PdSO<sub>4</sub> (space group C2/c, No. 15) by DFT-r2SCAN -> unit cell volume (24 atoms) 340.8 Å³, volume per atom 14.20 Å³
InNbN2 (space group P63/mmc) by HSEsol -> unit cell volume 89.04 Å³, number of formula units Z 2, volume per atom 11.13 Å³
BaMg<sub>2</sub>Sb<sub>2</sub> (space group Fddd, No. 70) by PET-OMAD-S (machine-learned potential) -> cell volume (40 atoms) 1298 Å³
Pd<sub>3</sub>Pt<sub>2</sub>Fe<sub>3</sub> (space group R-3m, No. 166) by EAM (force field) (remark: not the ground state) -> volume of the unit cell (hexagonal axes, Z = 3) 316.9 Å³